Computed values

We ran r2SCAN on Y2Pt4CuAs3 in #115 and found that its V_zz(Y) is 1.22 ×10²¹ V/m², its asymmetry parameter η of the Y EFG tensor is 0.82, its V_zz(Cu) is 1.10 ×10²¹ V/m², its asymmetry parameter η of the Cu EFG tensor is 0.00, its modulus of the copper nuclear quadrupole coupling e²Qq/h is 5.85 MHz and its highest nuclear quadrupole resonance frequency of copper is 2.93 MHz. When Y3RhB7 in #63 is calculated with r2SCAN, the real part of the dielectric constant at a wavelength of 633 nm is 6.6 and the imaginary permittivity ε″ at 633 nm is 13. We ran r2SCAN on BaSrCa2Ni in #123 and found that its orbital-resolved DOS at E_F for Ba 5d (eV⁻¹ per Ba atom) is 0.88, its orbital-resolved DOS at E_F for Sr 4d (eV⁻¹ per Sr atom) is 0.90, its orbital-resolved DOS at E_F for Ca 3d (eV⁻¹ per Ca atom) is 0.36 and its orbital-resolved DOS at E_F for Ni 3d (eV⁻¹ per Ni atom) is 0.20. We ran EAM (force field) on Mo5Al2 in #166 and found that its frequency of the lowest Γ-point optical mode (negative values denote imaginary frequencies) is 137.8 cm-1. When IrSb3S6 in #11 is calculated with r2SCAN+rVV10 shifted to the HSE06 gap, the real part of the refractive index at 589 nm with the electric field 24° off the a axis is 3.81, the index of refraction at 589 nm for light polarized 21° from the c-axis is 4.00 and the refractive index n_b at 589 nm is 4.43. When LaAgSn in #62 is calculated with r2SCAN, the color coordinate L* is 76, the a* is -1, the CIELAB b* (+ yellow, − blue) is 1 and the chroma (C*_ab) is 1. When Sr8Sb5Br in #82 is calculated with r2SCAN+rVV10, the V_zz(Br) is -0.28 ×10²¹ V/m², the asymmetry parameter η of the Br EFG tensor is 0.00, the modulus of the bromine nuclear quadrupole coupling e²Qq/h is 2.07 MHz and the highest nuclear quadrupole resonance frequency of bromine is 1.03 MHz. When Ba2Si3O8 in #4 (biaxially strained by -1.5% in the (001) plane) is calculated with HSEsol+SOC, the computed E_g is 6.23 eV. We ran r2SCAN+rVV10 on C13H15CuN3O6S in P-1 and found that its average QTAIM charge of N is -1.26 e, its average QTAIM charge of H is 0.22 e, its average QTAIM charge of Cu is 1.16 e, its average QTAIM charge of C is 0.30 e, its average QTAIM charge of O is -1.34 e and its average QTAIM charge of S is 3.37 e. When MgIn2Sn6 in #12 is calculated with r2SCAN, the electronic DOS at the Fermi energy is 0.043 per eV per atom. We ran r2SCAN on Co4IrGa5 in #123 and found that its slope of ln(magnetic moment) vs. ln(volume) is 2.54 and its hydrostatic bulk modulus is 194 GPa. When Li2NpGeSe4 in #10 is calculated with r2SCAN, the m_e* along b is 3.1 mₑ, the electron effective mass along [10−1] is 15 mₑ and the electron effective mass along [101] is 43 mₑ. We ran r2SCAN+U on Y3VO6 in #148 and found that its electron DOS mass m_de is 12 mₑ, its effective density of states at the conduction band edge at room temperature is 1e+21 cm⁻³, its separation between the lowest conduction band and the next one of the same spin is 0.04 eV, its exchange splitting between the conduction band minima of the two spin channels is 1.09 eV, its m_h* is 14 mₑ and its hole density-of-states effective mass is 13 mₑ. We ran r2SCAN on La5Se4I in R-3m and found that its calculated density is 6.36 g/cm3, its E_compound − E_competing phases is 30 meV/atom, its atomization energy per atom is 5.14 eV per atom and its density of states at the Fermi level is 0.56 per eV per atom. We ran r2SCAN on BiGaO3 in #26 and found that its ε_s is 49.6. When MnRuO4 in I41md is calculated with r2SCAN, the enthalpy of formation is -1.60 eV per atom. When Cd2SnGeAs4 in #82 is calculated with r2SCAN+rVV10, the frequency-pressure slope of the highest phonon mode is 6.5 cm-1/GPa, the mode Grüneisen parameter γ of the highest optical phonon is 1.52, the lowest mode gamma of vibrations at 50 cm-1 or higher is -0.2 and the incompressibility is 61 GPa. When S on O's site in Nb2P4O15 in P21 (site 2a at 0.16 0.21 0.32) is calculated with r2SCAN with HSE06 band edges (remark: further charges may be stable), the zero-phonon line energy E_ZPL for capture of an electron by the defect with charge +1 is 2.82 eV, the Franck–Condon relaxation energy on electron trapping by the +1 charge state is 2.22 eV, the avg. phonon energy (e⁻ capture at q = +1) is 42 meV, the lower limit of the Huang-Rhys parameter for electron capture at q = +1 is 52.4 and the configuration-coordinate crossing-point barrier for electron capture by the +1 charge state is 0.04 eV. When LiVRuSi in #216 is calculated with r2SCAN, the distance to the convex hull is 9 meV/atom, the atomization energy per atom is 4.84 eV per atom and the calculated density is 6.30 g/cm3. When BaTbMn2O5 in #129 is calculated with HSE06 (remark: 4f levels left out), the computed smallest direct gap is 1.94 eV. We ran r2SCAN on BaV2Sb2 in #11 and found that its volume is 27.7 Å³ per atom. We ran r2SCAN on ZrPd4Zn2In in #123 and found that its modulus of the palladium nuclear quadrupole coupling e²Qq/h is 115 MHz, its highest nuclear quadrupole resonance frequency of palladium is 34.4 MHz, its V_zz(In) is 2.41 ×10²¹ V/m², its asymmetry parameter η of the In EFG tensor is 0.00, its modulus of the indium nuclear quadrupole coupling e²Qq/h is 45.0 MHz and its highest nuclear quadrupole resonance frequency of indium is 7.49 MHz. When LaY2Co2 in #15 is calculated with r2SCAN, the orbital-resolved DOS at E_F for La 5d (eV⁻¹ per La atom) is 0.84, the orbital-resolved DOS at E_F for La 4f (eV⁻¹ per La atom) is 0.094, the orbital-resolved DOS at E_F for Y 4d (eV⁻¹ per Y atom) is 0.72 and the orbital-resolved DOS at E_F for Co 3d (eV⁻¹ per Co atom) is 0.76. When NiGa in #12 is calculated with r2SCAN, the color coordinate L* is 75, the a* is 5, the CIELAB b* (+ yellow, − blue) is 7 and the chroma (C*_ab) is 8.